First-principles data

DFT-r2SCAN run on SrMgGa2Al2 (space group P-3m1) finished: field gradient's asymmetry (Ga) = 0.00, quadrupole coupling size (Ga) = 17.7 MHz, highest NQR line (Ga) = 8.87 MHz, field gradient Vzz (Al) = 1.55 ×10²¹ V/m², field gradient's asymmetry (Al) = 0.00, quadrupole coupling size (Al) = 5.48 MHz
DFT-r2SCAN run on Ti3Mo2Ni (space group #123) finished: shear modulus = 30.2 GPa, Young's modulus = 85.7 GPa, Poisson ratio = 0.42, density = 7.29 g/cm³, hydrostatic bulk modulus = 174 GPa, universal anisotropy index = 1.5